## BaAuZn2Si (I4mm)
HSE06 results
N(E) within ~0.2 eV of EF: 0.313 states/eV per atom

## V5Pt (Cmmm)
r2SCAN results
N(E) within ~0.2 eV of EF: 0.802 states/eV per atom

## BaSrZn4 (P6/mmm), on the lattice of BaSrAu4
WC results
N(E) within ~0.2 eV of EF: 0.894 states/eV per atom

## Pd2In3 (P-3m1, no. 164), uniaxial strain ∥ [0001]: +2.4%, transverse dimensions constant
HSE06 results
N(E) within ~0.2 eV of EF: 0.247 states/eV per atom
uniaxial stress σ (positive in tension): 3.921 GPa

## Ir3PtGa4 (P4/mmm)
vdW-DF3-opt2 results
N(E) within ~0.2 eV of EF: 0.246 states/eV per atom

## YSc2S3 (P-3m1, no. 164)
WC results
N(E) within ~0.2 eV of EF: 0.467 states/eV per atom
Hill shear modulus: 57.11 GPa
aggregate Young's modulus Y (VRH): 146.1 GPa
second-order elastic constant C11: 182.0 GPa
second-order elastic constant C12: 58.05 GPa
second-order elastic constant C13: 89.47 GPa

## dicalcium cuprate (Ca2CuO3) (Immm, no. 71)
vdW-DF2 results
N(E) within ~0.2 eV of EF: 0.120 states/eV per atom

## MnRuAuAl (F-43m, no. 216)
WC results
N(E) within ~0.2 eV of EF: 0.550 states/eV per atom
Fermi velocity averaged over the Fermi surface: 4.126 10⁵ m/s
spin polarisation near the Fermi level: -24.77 %
largest single-site spin moment (m_max): 3.486 μ_B

## Ni3AuSn6(11-20) surface (R-3m, no. 166), 6.4 Å thick film
r2SCAN+rVV10 results
N(E) within ~0.2 eV of EF: 0.569 states/eV per atom

## HfTiSSe3 (Pm, no. 6), +4.5% shear deformation between [010] and [100]
rev-vdW-DF2 results
N(E) within ~0.2 eV of EF: 0.183 states/eV per atom
E_strain: 1.972 meV per atom
shear stress τ: 0.611 GPa

## CaMn4Ge6(001) surface (I-42m, no. 121), 13.1 Å thick film
vdW-DF-C09 results
N(E) within ~0.2 eV of EF: 0.513 states/eV per atom
spin polarisation near the Fermi level: -49.14 %
largest single-site spin moment (m_max): 2.206 μ_B

## YCr2O6 (P-31m, no. 162)
LDA results
N(E) within ~0.2 eV of EF: 0.369 states/eV per atom
spin polarisation near the Fermi level: 100 %
largest single-site spin moment (m_max): 1.687 μ_B

## YCu4Zn2(101) surface (I4/mmm, no. 139), 11.6 Å thick film
HISS results
N(E) within ~0.2 eV of EF: 0.397 states/eV per atom

## AuNiO2 (C2/c, no. 15), fixed AgNiO2 cell
MS-PBEl results
N(E) within ~0.2 eV of EF: 0.406 states/eV per atom
spin polarisation near the Fermi level: 73.21 %
largest single-site spin moment (m_max): 1.144 μ_B

## Y2Pt3AuAl2 (P3m1, no. 156), fixed Y2Pt3NiAl2 cell
N12-SX results
N(E) within ~0.2 eV of EF: 0.426 states/eV per atom

## ScGe3 (Cmcm)
optB88-vdW results
N(E) within ~0.2 eV of EF: 0.347 states/eV per atom